Calculated properties

crystal	space group	functional	remark	result
monoclinic Ca2NbO6Sc	P21/c, #14	r2SCAN	-	unit-cell volume (20 atoms) 243.6 Å³; volume per atom 12.18 Å³
Pb4Te3S	Pm-3m	PBE	-	unit-cell volume 271.5 Å³; number of atoms in the cell 8; volume per atom 33.93 Å³
rhombohedral Fe2OSe	R-3m, #166	PBEsol	not the ground state	conventional cell volume (hexagonal axes) 147.6 Å³; number of formula units Z 3; volume per atom 12.30 Å³
hexagonal In3Y	P63/mmc, #194	PET-MAD-S 1.6 (machine-learned potential)	-	volume of the conventional unit cell (Z = 2) 198.0 Å³
trigonal F6KRhSr	P312, #149	HSE06	-	conventional cell volume (Z = 1) 151.0 Å³; volume per atom 16.78 Å³
monoclinic O6Pb3W	C2/m, #12	HSEsol	-	cell volume V (Z = 2) 302.0 Å³; volume per atom 15.10 Å³
Hf2ThO3I6	Cm	rVV10	-	unit cell volume (Z = 2) 627.7 Å³
hexagonal PdScSn	P-62m, #189	r2SCAN	-	cell volume (Z = 3) 174.9 Å³
trigonal lanthanum scandate (LaScO3)	P-3m1, #164	PBEsol	-	volume of the unit cell 134.4 Å³; number of atoms in the cell 10
BaEu4Na	P4/mmm	r2SCAN	-	conventional cell volume (6 atoms) 275.7 Å³
cubic LiNi2Si	Fm-3m, #225	PBE	-	unit-cell volume 170.6 Å³; number of formula units Z 4
alpha-quartz germanium oxide	P3121, #152	HSE06	-	cell volume 126.5 Å³; number of formula units Z 3
monoclinic HLaTe2	P21/m, #11	PBEsol	-	unit cell volume 230.6 Å³; number of formula units Z 2; volume per atom 28.83 Å³
tetragonal RhSb2Ti5	I4/mcm, #140	PET-MAD-S 1.6 (machine-learned potential)	-	volume of the conventional unit cell 570.0 Å³; number of formula units Z 4
monoclinic BaBiNO5	Cm, #8	r2SCAN+rVV10	-	unit cell volume 516.8 Å³; number of atoms in the cell 32
MgRh2S4	Fd-3m	PBEsol	-	unit cell volume 1015 Å³; number of formula units Z 8